Task: estimate the r²SCAN result for FrCsAt$_{2}$ (#123) (under biaxial strain of +0.8% in the (001) plane).
Answer: strain normal to the (001) plane -0.426 %

Task: estimate the r²SCAN result for WVS2Se2 (P3m1).
Answer: calculated band gap 0.00 eV

Q: What does r²SCAN give for Y$_{2}$Cu$_{3}$Ga$_{5}$ (#115)?
A: The electrons per atom (filled shells, Ga 4p) is 2.5 and the band centre from the Fermi level (filled shells, Ga 4p) is -3.19 eV.

Q: What does PET-OMat-S (machine-learned potential) give for Zr$_{2}$Ni$_{2}$Sn (#65)?
A: The formation energy is -0.57 eV per atom.

Experiment gives unstrained SrSnO3 (Pnma) a band gap of 4.16 eV.
Q: What does SCAN give for SrSnO3 (Cmcm) (+0.8% uniaxial strain along [100])?
A: The calculated band gap is 2.95 eV.

Task: estimate the r²SCAN + spin-orbit coupling result for FeRh2Pt6 (P42/mnm).
Answer: magnetic anisotropy constant -1.13 MJ/m³, magnetic anisotropy energy -0.93 meV per magnetic atom and spin magnetisation 0.51 T

Q: What does PET-OMAD-S (machine-learned potential) give for CaPN (#11)?
A: The bulk modulus is 74 GPa.

Task: estimate the r²SCAN result for FeVW$_{4}$Se$_{12}$ (#6).
Answer: volume 21.5 Å³ per atom

Q: What does r²SCAN with HSE06 band edges give for Cr on Mg's site in BaMgO2 (Cmcm)?
A: The unpaired electrons (charge +4) is 0.00, the unpaired electrons (charge +3) is 1, the unpaired electrons (charge +2) is 2, the unpaired electrons (charge +1) is 3, the unpaired electrons (charge 0) is 4 and the unpaired electrons (charge -1) is 5.

Q: What does r²SCAN give for a neutral missing Ge atom in Fe$_{6}$Ge$_{5}$ (#12) (Wyckoff position 4i (0.15, 0, 0.11), Ge-rich limit) (remark: ends as Fe on Ge's site beside a vacancy of Fe)?
A: The unrelaxed formation energy is 1.48 eV and the change of net moment is 3 μB.

Task: estimate the HSE06 result for holes trapped by the film itself in O$_{0.6}$Sr$_{0.2}$Ti$_{0.2}$ glass (site-averaged) (remark: this method missed its lab check; a learned potential made the glass).
Answer: vertical level above valence band (charge +1 to 0) 2.74 eV and vertical level below conduction band (charge +1 to 0) 2.06 eV

Q: What does r²SCAN+rVV10 with HSE06 band edges give for the Ni(111)/LiYF$_{4}$(112) interface?
A: The electron barrier is 4.10 eV.

Task: estimate the r²SCAN result for Ca$_{3}$Pd$_{2}$Sn$_{3}$ (#12).
Answer: states at Fermi level with spin-orbit coupling 0.44 per eV per atom

Q: What does r²SCAN give for Yb$_{4}$OCl$_{6}$ (#186) (300 K)?
A: The lattice thermal conductivity is 0.57 W/(m K), the isotopically pure lattice thermal conductivity is 0.58 W/(m K), the lattice thermal conductivity in 100 nm grains is 0.49 W/(m K), the lattice thermal diffusivity is 0.32 mm²/s, the isochoric heat capacity is 1.77 MJ/(m³ K) and the heat capacity weighted anharmonic linewidth percent of frequency is 7.2.

Task: estimate the r²SCAN result for Cs substituting for Ba in Ba4SrB3N6 (Im-3m) (1 in 8).
Answer: lattice constant a 8.045 Å, mean distance from the doped site to its 6 nearest neighbours 3.112 Å and change in volume per atom 1.521 %

Task: estimate the TM result for BaPdCuGa (#160) (under biaxial strain of -3% in the (0001) plane).
Answer: density of states within about 0.2 eV of the Fermi level 0.632 states/eV per atom, mean Fermi velocity 5.035 10⁵ m/s and mean in-plane stress, positive in tension -4.835 GPa

Q: What does r²SCAN give for Ru-99 Moessbauer spectrometry of Zr$_{2}$Co$_{3}$Ru (#194)?
A: The field gradient's asymmetry (Ru) is 0.00.

Q: What does r²SCAN give for Sr$_{3}$Pt$_{2}$Ge$_{2}$ (#71)?
A: The volume is 26.5 Å³ per atom.

Q: What does HSE06 give for a Sc atom occupying a Ca lattice site in calcium difluoride (#225)?
A: The transition level above valence band (+1/0) is 7.58 eV and the transition level below conduction band (+1/0) is 1.87 eV.

Task: estimate the r²SCAN result for barium zirconium oxide (#140).
Answer: electron mass (in the ab plane) 0.58 m_e and electron mass (along c) 0.54 m_e

Task: estimate the r²SCAN+rVV10 result for GaC$_{4}$N$_{2}$H$_{4}$Cl$_{3}$ (#15).
Answer: field gradient Vzz (Ga) 4.06 ×10²¹ V/m², field gradient's asymmetry (Ga) 0.34, quadrupole coupling size (Ga) 16.8 MHz, highest NQR line (Ga) 8.56 MHz, field gradient Vzz (N) -6.91 ×10²¹ V/m² and field gradient's asymmetry (N) 0.44

Task: estimate the r²SCAN result for CaCdGe (#189).
Answer: thermal pressure at 300 K (a) 2.9 MPa/K, thermal pressure at 300 K (b) 2.9 MPa/K and thermal pressure at 300 K (c) 2.9 MPa/K

Q: What does r²SCAN give for the (110) surface of Mg4Si6O6N6Te (P-43m)?
A: The surface energy is 1.60 J/m².

Q: What does r²SCAN+rVV10 give for a sheet of WSnS2Se2 (Cm) (3 layers)?
A: The cleavage energy is 0.36 J/m².

Task: estimate the r²SCAN+rVV10 with HSE06 band edges result for a Ni atom occupying a Ge lattice site in GST-124 (#160) (at the allowed chemical potentials that minimize its formation energy).
Answer: formation energy with Fermi level at valence band top (charge +1) 1.30 eV, formation energy with Fermi level at valence band top (charge 0) 1.08 eV, formation energy with Fermi level at valence band top (charge -1) 1.18 eV and formation energy with Fermi level at valence band top (charge -2) 1.28 eV

Task: estimate the r²SCAN result for Nb$_{2}$NiCu (#123).
Answer: nearest neighbours (Nb–Nb) 2.73 Å and nearest neighbours (Ni–Cu) 2.73 Å

Q: What does PBEsol give for InGa3P2As2 (R3m) (+1.12% shear strain between [0001] and [1-100])?
A: The lowest optical phonon at the zone centre (negative if imaginary) is 40.20 cm⁻¹.

Task: estimate the r²SCAN result for dilute-limit Y incorporation in dysprosium ruthenium silicide DyRu2Si2 (I4/mmm) (remark: it replaces Dy; with a chemical potential of -2.26 eV for the replaced atom).
Answer: heat of solution from its element -2.21 eV

Q: What does r²SCAN+rVV10 give for MnV$_{2}$Se$_{4}$S$_{2}$ (#160)?
A: The electrons per atom (filled shells, S 3p) is 4.5 and the band centre from the Fermi level (filled shells, S 3p) is -3.75 eV.

Q: What does HSE06 + spin-orbit coupling give for PdSnS$_{3}$ (#12)?
A: The undoped Seebeck coefficient (best conducting, 900 K) is -719 μV/K, the undoped Seebeck coefficient (second, 900 K) is -635 μV/K and the undoped Seebeck coefficient (third, 900 K) is 230 μV/K.

Task: estimate the r²SCAN+rVV10 result for TaTeSe (P21/m).
Answer: calculated band gap with spin-orbit coupling 0.00 eV

Q: What does PET-OMat-S (machine-learned potential) give for La$_{2}$Ir$_{2}$Au (#71)?
A: The lowest optical phonon at the zone centre (negative if imaginary) is 46.88 cm⁻¹.